Formula, Space group, System, Theory, Remark, Result
BaRh12Si6, R-3m, -, r²SCAN, -, E_f -0.77 eV per atom
cubic ScSe(100) deposited on antifluorite Ir₂P(100), -, -, r2SCAN+rVV10, -, work of separation (WoS) 3.48 J/m²; shortest distance across the interface 2.74 Å; contact potential difference (CPD) -2.19 eV
amorphous Co70Ga20B10, -, -, r²SCAN, a learned potential made the glass; some cells are partly ordered, mass per unit volume 8.44 g/cm^3
Ba3 Fe2 O5 Te1, "P4/mmm, #123", -, r²SCAN, -, total magnetic moment per atom 0.00 Bohr magnetons per atom
Ba1 Ge1 Mg3 N4, "P-1, #2", -, r²SCAN, -, E_f -0.87 eV per atom
ordered Mg₀.₅Zn₂.₅Au, "C2/m, #12", -, BEEF-vdW, -, electronic density of states near the Fermi level (within about 0.4 eV) 0.275 states/eV per atom
B1 Ca1 Ga1 O4, "Ccc2, #37", "F(O), Wyckoff position 8d at (0.15, 0.37, 0.73), chemical potential limit that minimizes the defect formation energy", r2SCAN with HSE06 band edges, further charges may be stable, defect formation energy E^f for a mid-gap Fermi level 0.77 eV
As1 Hg2 O3, "P-31m, #162", -, r2SCAN+rVV10, -, atomic volume 22.1 Å³/atom
Y-Ni-Pd compound Y₃Ni₈Pd, "R3m, #160", -, r²SCAN, -, PDOS(EF) of yttrium 4d orbitals per eV per atom of Y 0.50; PDOS(EF) of nickel 3d orbitals per eV per atom of Ni 0.82; PDOS(EF) of palladium 4d orbitals per eV per atom of Pd 0.25
C4H5NO2S2, P212121, -, r2SCAN with spin–orbit coupling, -, r2SCAN+SOC band gap 3.13 eV
As1 Dy1 O1 Ru1, "P4/nmm, #129", -, r²SCAN, -, interband imaginary permittivity ε″ at 3 eV 10; interband imaginary permittivity ε″ at 5 eV 5.3
Bi2InS4Cl, C2/m, -, MACE-MPA-0+D3(BJ) (machine-learned potential), -, atomic volume 22.7 Å³/atom